- trigonal V6C5: r²SCAN E_above_hull 0.0 meV/atom, E_coh per atom 6.67 eV atom⁻¹, total density of states (TDOS) at EF 0.51 per eV per atom, Sommerfeld constant without mass enhancement 13.3 mJ/(mol K²), density 5.69 g/cm³
- V6SnSb [Pm-3]: PBEsol+DMFT Sommerfeld coefficient 23.856 mJ/(mol K²)
- hcp Pb [P63/mmc, no. 194], initial structure: C2/m: PBEsol S(298.15 K) 63.15 J/(mol K); vs measured: Pb (fcc, Fm-3m): standard entropy = 64.8 J/(mol K) (298 K)
- V2Ir3Sn [P4/mmm, no. 123]: PBEsol+DMFT Sommerfeld coefficient 15.426 mJ/(mol K²)
- amorphous Zn65Mg21Ga7W7 oxide: r2SCAN+rVV10 (remark: a learned potential made the glass) vibrational entropy at 300 K 2.60 k_B per atom, zero point energy EZP 63.5 meV/atom
- amorphous Sb14Ge13Te73: r2SCAN+rVV10 (remark: a learned potential made the glass) vibrational entropy at 300 K 5.99 k_B per atom, zero point energy EZP 17.6 meV/atom
- LaBiS3 [P21/m, no. 11]: r2SCAN+rVV10 phonon contribution to the entropy (T = 50 K) 24.0 J/(mol K), phonon contribution to the entropy (T = 100 K) 66.0 J/(mol K), phonon contribution to the entropy (T = 200 K) 133.5 J/(mol K), phonon contribution to the entropy (T = 298 K) 179.0 J/(mol K), phonon contribution to the entropy (T = 600 K) 263.5 J/(mol K), phonon contribution to the entropy (T = 1000 K) 327.0 J/(mol K)
- ScGeNbO6 [P42nm, no. 102]: r²SCAN isochoric heat capacity CV at T = 50 K 15.3 J/(mol K), isochoric heat capacity CV at T = 100 K 54.9 J/(mol K), isochoric heat capacity CV at T = 200 K 125.1 J/(mol K), isochoric heat capacity CV at T = 298 K 164.7 J/(mol K), isochoric heat capacity CV at T = 600 K 206.1 J/(mol K), isochoric heat capacity CV at T = 1000 K 217.8 J/(mol K)
- BaRh6SiSb3 [P-6m2, no. 187]: r²SCAN E_above_hull 44 meV/atom, E_coh per atom 4.91 eV atom⁻¹, total density of states (TDOS) at EF 0.36 per eV per atom, Sommerfeld constant without mass enhancement 9.5 mJ/(mol K²), density 9.73 g/cm³, DFT+SOC formation energy -0.635 eV atom⁻¹
- GdAu2Zn3 [P6/mmm, no. 191]: r²SCAN E_above_hull 0.0 meV/atom, E_coh per atom 3.06 eV atom⁻¹, total density of states (TDOS) at EF 0.42 per eV per atom, Sommerfeld constant without mass enhancement 5.88 mJ/(mol K²), density 11.41 g/cm³, DFT+SOC formation energy -0.532 eV atom⁻¹
- (0 1 0)-oriented NbSn surface [Cmcm, no. 63], d_slab = 10.2 Å: PBEsol+DMFT Sommerfeld coefficient 4.596 mJ/(mol K²)
- glassy germanium titanium niobium hafnium oxide (Ti/(Ge+Ti+Nb+Hf) = 0.27, Nb/(Ge+Ti+Nb+Hf) = 0.19, Hf/(Ge+Ti+Nb+Hf) = 0.12): r2SCAN+rVV10 (remark: a learned potential made the glass) vibrational entropy at 300 K 2.27 k_B per atom, zero point energy EZP 75.5 meV/atom
- YIrBi [P-62m]: r²SCAN E_above_hull 112 meV/atom, E_coh per atom 5.21 eV atom⁻¹, total density of states (TDOS) at EF 0.53 per eV per atom, Sommerfeld constant without mass enhancement 3.75 mJ/(mol K²), density 12.11 g/cm³, DFT+SOC formation energy -0.641 eV atom⁻¹
- NbSn4S6Se4 [P3m1, no. 156]: PBEsol+DMFT Sommerfeld coefficient 9.24 mJ/(mol K²)
- Fe4GaGe3 [R3, no. 146]: r²SCAN E_above_hull 143 meV/atom, E_coh per atom 4.08 eV atom⁻¹, total density of states (TDOS) at EF 0.45 per eV per atom, Sommerfeld constant without mass enhancement 8.56 mJ/(mol K²), density 8.15 g/cm³
- AuSn2 alloyed with Ni at 3 of 8 Au positions and Pb at 8 of 16 Sn positions: r²SCAN (remark: it fails the test of stability) volume change relative to the constituent elements 0.340 %, formation energy (E_form) -0.0739 eV/atom, E(compound) − E(competing phases) 0.075 eV/atom
- KSbO3 [R-3]: r²SCAN isochoric heat capacity CV at T = 50 K 17.5 J/(mol K), isochoric heat capacity CV at T = 100 K 43.0 J/(mol K), isochoric heat capacity CV at T = 200 K 77.0 J/(mol K), isochoric heat capacity CV at T = 298 K 96.0 J/(mol K), isochoric heat capacity CV at T = 600 K 116.0 J/(mol K), isochoric heat capacity CV at T = 1000 K 121.5 J/(mol K)
- NiInTaSe3 [P21/m, no. 11]: r²SCAN E_above_hull 87 meV/atom, E_coh per atom 4.40 eV atom⁻¹, total density of states (TDOS) at EF 0.11 per eV per atom, Sommerfeld constant without mass enhancement 1.56 mJ/(mol K²), density 7.21 g/cm³, DFT+SOC formation energy -0.631 eV atom⁻¹
- Ga(IO3)3 [P63, no. 173]: r2SCAN, harmonic ratio of the frequencies just above and just below the lowest phonon gap in r2SCAN (1 for a gapless spectrum) 1.08, zero-point energy (ZPE) calculated with r2SCAN 66.3 meV/atom, phonon entropy at 298 K calculated with r2SCAN 291 J/(mol K)
- SrAl4 [I4/mmm, no. 139]: PET-OMAD-S (machine-learned potential) minimum optical phonon frequency ω_min at the Γ point (imaginary modes negative) 65.33 1/cm, directionally averaged linear coefficient of thermal expansion (CTE) at 300 K 19.73 ×10⁻⁶ K⁻¹, Grüneisen parameter at 300 K 1.728, constant-pressure heat capacity (Cp) at 300 K 117.95 J/(mol K), S(298.15 K) 157.15 J/(mol K)
- Ti2ZrMoTe8 [P2/m, no. 10]: PBEsol+DMFT Sommerfeld coefficient 28.98 mJ/(mol K²)
- MnAu5Bi [P4/mmm, no. 123]: r²SCAN E_above_hull 77 meV/atom, E_coh per atom 3.30 eV atom⁻¹, total density of states (TDOS) at EF 0.35 per eV per atom, Sommerfeld constant without mass enhancement 5.81 mJ/(mol K²), density 14.7 g/cm³, DFT+SOC formation energy -0.060 eV atom⁻¹
- Ti3Rh2Pd [P4/mmm]: r²SCAN E_above_hull 24 meV/atom, E_coh per atom 5.55 eV atom⁻¹, total density of states (TDOS) at EF 0.80 per eV per atom, Sommerfeld constant without mass enhancement 11.34 mJ/(mol K²), density 8.37 g/cm³
- Ti5Ge3 [P63/mcm, no. 193]: r²SCAN isochoric heat capacity CV at T = 50 K 28.8 J/(mol K), isochoric heat capacity CV at T = 100 K 97.6 J/(mol K), isochoric heat capacity CV at T = 200 K 161.6 J/(mol K), isochoric heat capacity CV at T = 298 K 180.8 J/(mol K), isochoric heat capacity CV at T = 600 K 194.4 J/(mol K), isochoric heat capacity CV at T = 1000 K 197.6 J/(mol K)